Computed values

Formula & Symmetry & System & Method & Result \\
\hline
monoclinic InSr2F7 & P21/c, #14 & - & r2SCAN meta-GGA & phonon contribution to the entropy (T = 50 K) 20 J/(mol K); phonon contribution to the entropy (T = 100 K) 73 J/(mol K); phonon contribution to the entropy (T = 200 K) 180 J/(mol K); phonon contribution to the entropy (T = 298 K) 263 J/(mol K); phonon contribution to the entropy (T = 600 K) 426 J/(mol K); phonon contribution to the entropy (T = 1000 K) 550 J/(mol K) \\
orthorhombic La3CS2 & Fddd, #70 & - & r2SCAN meta-GGA & E_above_hull 8 meV per atom; cohesive energy of the solid 5.95 eV per atom; DOS at the Fermi level 0.29 per eV per atom; γ_band 4.14 mJ/(mol K²); density 5.62 g cm⁻³ \\
monoclinic SnSiF6 & C2/c, #15 & - & r2SCAN meta-GGA & phonon contribution to the entropy (T = 50 K) 23.2 J/(mol K); phonon contribution to the entropy (T = 100 K) 62.4 J/(mol K); phonon contribution to the entropy (T = 200 K) 131.2 J/(mol K); phonon contribution to the entropy (T = 298 K) 188.0 J/(mol K); phonon contribution to the entropy (T = 600 K) 308.0 J/(mol K); phonon contribution to the entropy (T = 1000 K) 405.6 J/(mol K) \\
trigonal NbTaCSe2 & P3m1, #156 & - & PBEsol+DMFT & Sommerfeld coefficient 2.365 mJ/(mol K²) \\
cubic Cr4AlCuSe8 & F-43m, #216 & - & r2SCAN meta-GGA & phonon contribution to the entropy (T = 50 K) 35 J/(mol K); phonon contribution to the entropy (T = 100 K) 133 J/(mol K); phonon contribution to the entropy (T = 200 K) 308 J/(mol K); phonon contribution to the entropy (T = 298 K) 433 J/(mol K); phonon contribution to the entropy (T = 600 K) 666 J/(mol K); phonon contribution to the entropy (T = 1000 K) 843 J/(mol K) \\
tetragonal RhRuZr2 & P4/mmm, #123 & - & r2SCAN meta-GGA & E_above_hull 48 meV per atom; cohesive energy of the solid 6.53 eV per atom; DOS at the Fermi level 0.77 per eV per atom; γ_band 7.24 mJ/(mol K²); density 9.18 g cm⁻³ \\
β-GaNaO2 & - & - & r2SCAN meta-GGA & constant-volume heat capacity at 50 K 12.4 J/(mol K); constant-volume heat capacity at 100 K 34.8 J/(mol K); constant-volume heat capacity at 200 K 63.6 J/(mol K); constant-volume heat capacity at 298 K 78.0 J/(mol K); constant-volume heat capacity at 600 K 92.8 J/(mol K); constant-volume heat capacity at 1000 K 97.2 J/(mol K) \\
orthorhombic Sn2Pd2Eu3 & Pbcm, #57 & - & r2SCAN meta-GGA & E_above_hull 0.0 meV per atom; cohesive energy of the solid 3.89 eV per atom; DOS at the Fermi level 0.76 per eV per atom; γ_band 12.60 mJ/(mol K²); density 8.20 g cm⁻³; E_form (SOC) -0.854 eV per atom \\
hexagonal Al6Au3La2 & P-62m, #189 & - & r2SCAN meta-GGA & E_above_hull 66 meV per atom; cohesive energy of the solid 4.28 eV per atom; DOS at the Fermi level 0.57 per eV per atom; γ_band 14.9 mJ/(mol K²); density 7.38 g cm⁻³; E_form (SOC) -0.705 eV per atom \\
tetragonal ZrErSb & I4/mmm, #139 & - & r2SCAN meta-GGA & E_above_hull 0.0 meV per atom; DOS at the Fermi level 0.94 per eV per atom; γ_band 6.66 mJ/(mol K²); density 8.47 g cm⁻³; M_tot (excl. 4f) 0.21 μB per formula unit; E_form (SOC) -0.906 eV per atom \\
Sc5Ti3N8 & R-3m & element: Ti & r²SCAN, harmonic & upper bound over lower bound of the lowest forbidden phonon frequency range (DFT-r2SCAN, 1 if there is none) 1; ZPVE (r²SCAN) 73.0 meV per atom; vibrational entropy S_vib at 298 K (r2SCAN) 234 J/(mol K); Ti phonon band center from r2SCAN 251 1/cm; titanium mean force constant ⟨F⟩ calculated with r2SCAN 197 N/m; square root of the one-axis MSD of titanium atoms at 0 K calculated with the r²SCAN functional 0.0393 Å \\
Cu3NbS2Te2 & Cmm2 & - & r2SCAN meta-GGA & mean linear expansion coefficient α at 300 K 13.52 ×10⁻⁶ K⁻¹; Grüneisen parameter at 300 K 0.969; constant-pressure heat capacity at 300 K 187.92 J/(mol K); entropy (298.15 K) 276.96 J/(mol K) \\